DFT results

LuBO3 [Pmmn]; PET-OMAD-S (machine-learned potential); unit cell volume (10 atoms): 117.8 Å³
ordered Ba₀.₅Sr₀.₅I₂ [Pmc2₁]; HSEsol; unit cell volume (12 atoms): 535.9 Å³
LiPOS [P3m1]; DFT-PBEsol; unit cell volume (4 atoms): 50.71 Å³; volume per atom: 12.68 Å³
ZnMg₃O₄ [P-6m2]; MACE-MPA-0 (machine-learned potential); volume of the unit cell: 91.12 Å³; number of formula units Z: 1
AgLiPd₂Zr₂ [Amm2]; DFT (LDA); volume of the conventional unit cell: 201.1 Å³; number of formula units Z: 2
Cu₅Ag₂Ni [Pmmm]; PET-OMat-S (machine-learned potential); unit cell volume: 105.7 Å³; number of formula units Z: 1
ZnY₃C₃ [Pmma]; r2SCAN+rVV10; unit cell volume: 247.8 Å³; number of atoms in the cell: 14
SnMnAg₂Se₄ [I-42m]; DFT-PBEsol; cell volume V: 414.4 Å³; number of atoms in the cell: 16
SrSiF [C2/m]; PET-MAD-S 1.6+D3(BJ) (machine-learned potential); cell volume (Z = 4): 236.4 Å³
W5Mo4Fe [P4/mmm]; SevenNet-l3i5 (machine-learned potential); cell volume (10 atoms): 154.8 Å³
Cu₂Ag₃Co [C2/m]; MACE-MPA-0 (machine-learned potential); volume of the unit cell (Z = 2): 179.8 Å³
W₄SiC₂P [P-6m2]; DFT-r2SCAN; cell volume V (Z = 1): 102.2 Å³; volume per atom: 12.78 Å³